formula	symmetry	theory	result
Hg2Mg2SeTe3	P3m1, no. 156	MACE-MPA-0 (machine-learned potential)	volume of the conventional unit cell 275.4 Å³; number of formula units Z 1
RuPtCuAl3	Amm2, no. 38	HISS+SOC	volume of the conventional unit cell (Z = 2) 164.9 Å³
Ca2Au3	P-3m1, no. 164	r2SCAN+SOC	volume of the conventional unit cell 124.7 Å³; number of atoms in the cell 5; volume per atom 24.93 Å³
Fe2P-type Pt2Ge	-	DFT-r2SCAN	volume of the conventional unit cell (Z = 3) 139.3 Å³
CrVO3	R3c, no. 161	MACE-MPA-0 (machine-learned potential)	volume of the conventional unit cell (hexagonal axes) 315.3 Å³; number of atoms in the cell 30
Cs3CdBr5	I4/mcm	r2SCAN+rVV10	volume of the conventional unit cell 1404 Å³; number of formula units Z 4
Al4N2PAs	P3m1, no. 156	DFT-r2SCAN	volume of the conventional unit cell 123.9 Å³; number of formula units Z 1; volume per atom 15.49 Å³
InGa3AsBi3	R3m, no. 160	r2SCAN+SOC	volume of the conventional unit cell (hexagonal axes, 24 atoms) 754.5 Å³; volume per atom 31.44 Å³